Computed values

Crystal	Symmetry	Functional	Remark	Magnetic moment [μB per formula unit]
tetragonal MnZnF4	I4_1/a, #88	PBE	not the ground state	5.00